Within TM, monoclinic LaPd (P2_1/m) is found to have a conventional cell volume (Z = 2) of 100.2 Å³.
tetragonal Cu3Li2 (I4/mmm) was studied in r2SCAN+rVV10, where its unit cell volume (10 atoms) equals 121.5 Å³ and its volume per atom equals 12.15 Å³.
Within MS-PBEl, tetragonal InPd6Sb (I4/mmm) is found to have a cell volume of 258.4 Å³ and a number of atoms in the cell of 16.
orthorhombic O2Si (P2_12_12_1) was studied in DFT (PBE), where its cell volume V equals 366.8 Å³ and its number of atoms in the cell equals 24.